First-principles data

Within DFT-r2SCAN, VNiGa (space group P6_3/mmc) is found to have a unit-cell volume of 76.86 Å³ and a number of atoms in the cell of 6.
Within DFT-r2SCAN, ilmenite-type MnGeO3 (space group R-3) is found to have a unit-cell volume (hexagonal axes, Z = 6) of 313.2 Å³ and a volume per atom of 10.44 Å³.
Ba2Zn7Cd (space group P-4m2) was studied in SevenNet-0 (machine-learned potential), where its unit-cell volume (10 atoms) equals 235.4 Å³.
bcc Ag was studied in GFN1-xTB (tight binding), where its unit-cell volume equals 38.13 Å³ and its number of atoms in the cell equals 2.
GdNiZnGa3 (space group Cmcm) was studied in r2SCAN+rVV10, where its unit-cell volume equals 396.2 Å³ and its number of formula units Z equals 4.
Within PET-OMat-S (machine-learned potential), LaScRh2Te2 (space group P-4m2) is found to have a unit-cell volume of 140.3 Å³, a number of formula units Z of 1 and a volume per atom of 23.39 Å³.
Within DFT-PBEsol, AgInCdSiSe4 (space group I-4) is found to have a unit-cell volume of 448.4 Å³ and a number of atoms in the cell of 16.
MgNiP (space group P-6m2) was studied in GAM, where its unit-cell volume (Z = 1) equals 43.97 Å³.